Computed values

Task: estimate the r2SCAN meta-GGA result for Ag8CoF28Sc4Zn3 (space group P-1) (remark: the magnetic order is undecided).
Answer: magnetic moment 3.00 μB per formula unit

Q: What does r2SCAN meta-GGA give for Fe6O8Si (space group P63mc)?
A: The net magnetic moment is 0.03 μB/formula unit.

Q: What does r2SCAN+rVV10 give for Ga3K2 (space group I4/mmm)?
A: The magnetic moment is 0.00 μB per formula unit.

Task: estimate the DFT (PBEsol) result for InLa2Zn5 (space group Amm2).
Answer: total magnetic moment 0.00 μB/formula unit

Task: estimate the r2SCAN+rVV10 result for Ga2Ni3ZnZr2 (space group P-4m2).
Answer: magnetic moment 0.00 μB per formula unit

Task: estimate the HSE06 hybrid DFT result for CuGeAsSe (space group R3m).
Answer: total spin moment 0.00 μB/formula unit

Q: What does DFT-LDA give for AlCoPt (space group C2/m) (remark: another spin order may be lower)?
A: The magnetic moment per formula unit is 0.95 μB.

Task: estimate the r2SCAN meta-GGA result for Au10Ga16Na5 (space group P63/m).
Answer: net magnetic moment per f.u. 0.00 Bohr magnetons

Q: What does r2SCAN+rVV10 give for GeIY (space group P-3m1)?
A: The magnetic moment per formula unit is 0.00 μB.

Task: estimate the r2SCAN meta-GGA result for CaPt2Ge2 (space group I4/mmm).
Answer: net magnetic moment per f.u. 0.00 Bohr magnetons

Task: estimate the r2SCAN meta-GGA result for Ni(CN)Cl (space group Cmce).
Answer: total magnetic moment 0.00 μB per formula unit

Task: estimate the r2SCAN meta-GGA result for Fe2MnNi2Pt (space group P4mm) (remark: not the ground state).
Answer: net magnetic moment 11.38 μB per formula unit

Q: What does r2SCAN+rVV10 give for Hf3S8V (space group C2/m)?
A: The total spin moment is 1.00 μB/formula unit.

Task: estimate the r2SCAN+rVV10 result for SnHPO4 (space group P21/c).
Answer: total spin moment 0.00 μB/formula unit

Q: What does DFT (PBEsol) give for Ba10Cu5La4N10O10Sr6 (space group Immm)?
A: The net moment per formula unit is 0.00 μB.

Q: What does rMS-RPBEl give for FeTe5 (space group Cmmm) (remark: another spin order may be lower)?
A: The total magnetic moment is 1.65 μB/formula unit.

Q: What does r2SCAN meta-GGA give for MoO12Rb6W2 (space group Fddd)?
A: The magnetic moment is 0.00 μB/formula unit.

Task: estimate the r2SCAN meta-GGA result for InOSc3 (space group Pm-3m).
Answer: net moment 0.00 μB/formula unit

Q: What does r2SCAN meta-GGA give for GaPdU (space group P-62m) (remark: other calculations of this phase find no net moment)?
A: The total spin moment is 2.48 μB per formula unit.

Q: What does r2SCAN meta-GGA give for SrMg2Al2N4 (space group P4/m)?
A: The magnetic moment is 0.00 μB/formula unit.

Task: estimate the r2SCANh result for CaHg16Cd15O32 (space group C2/m).
Answer: magnetic moment 0.00 μB per formula unit

Task: estimate the r2SCAN meta-GGA result for GeTi2 (space group I4/mmm).
Answer: total magnetic moment per formula unit 0.00 μB

Q: What does r2SCAN+rVV10 give for As4Cd3InRb2 (space group Cm)?
A: The magnetic moment is 0.00 μB per formula unit.

Task: estimate the LDA (VWN) result for CuVZn2 (space group P4/mmm) (remark: not the ground state).
Answer: net moment 0.00 μB/formula unit

Q: What does r2SCAN meta-GGA give for Al4Si3 (space group R-3m)?
A: The magnetic moment per formula unit is 0.00 μB.

Task: estimate the r2SCAN+rVV10 result for NbMo3Co3 (space group P-6m2).
Answer: magnetic moment 1.79 μB per formula unit

Q: What does r2SCAN+rVV10 give for Ba6S4Sb (space group Cmcm)?
A: The total spin moment per formula unit is 0.94 μB.

Task: estimate the r2SCAN meta-GGA result for Co3Ga4 (space group Im-3m) (remark: the magnetic order is undecided).
Answer: magnetic moment 0.00 μB per formula unit

Task: estimate the DFT (PBEsol) result for Al3MgRh4 (space group P4/mmm).
Answer: total magnetic moment per formula unit 0.00 μB

Task: estimate the r2SCAN+rVV10 result for Cs3RbBr4 (space group Im-3m).
Answer: total spin moment 0.00 μB per formula unit

Q: What does r2SCAN+U give for Ba15CdCu8O48W8 (space group P-4m2)?
A: The total spin moment is 0.00 μB/formula unit.

Q: What does r2SCAN+rVV10 give for Bi3LaO12Ti3 (space group Pc)?
A: The total magnetic moment per formula unit is 0.00 μB.